Simulation summary

As2Te5 (space group C2/m), holes
functional: r2SCAN + SOC
remark: The undoped crystal's own electrons and holes change the coefficient by 10 μV/K or more up to 10²⁰ per cm³ at 300 K, up to 10²⁰ at 600 K and up to 10²¹ at 900 K, and the second set's often at heavier doping and lower temperature too. Those values, of which some even have their sign reversed, hang on the overlap, and on giving electrons and holes the same relaxation time. r2SCAN can close a real gap. HSE06 gives these bands no gap
peak τ-scaled power factor σS²/τ at room temperature: 7.7 ×10¹⁰ W/(m K² s)
peak τ-scaled power factor σS²/τ at 600 K: 19 ×10¹⁰ W/(m K² s)
peak τ-scaled power factor σS²/τ at 900 K: 24 ×10¹⁰ W/(m K² s)

rhombohedral hafnium indium boride (Hf2InB) (space group R-3m, #166)
functional: r2SCAN meta-GGA
minimum Hf–B interatomic distance: 2.34 Å
minimum Hf–In interatomic distance: 3.18 Å

monoclinic Y3In4Al2 intermetallic (space group C2/m, #12)
functional: PET-OMat-S (machine-learned potential)
shear modulus (VRH average): 36.11 GPa
Young's modulus (Voigt–Reuss–Hill average): 90.90 GPa
ν (Hill average): 0.259
longitudinal wave speed c_L in a polycrystal: 4.297 km/s
transverse acoustic velocity v_T in polycrystalline form: 2.452 km/s
Debye temperature Θ_D from the average sound velocity: 281.4 K

monoclinic calcium uranium phosphide (Ca3UP4) (space group P2/c, #13)
functional: r2SCAN + SOC
VB spin splitting: 0.00 meV
linear-in-k valence-band spin-splitting parameter: 0.00 eV Å
spin splitting of the conduction band: 0.00 meV
conduction-band spin-splitting constant α: 0.00 eV Å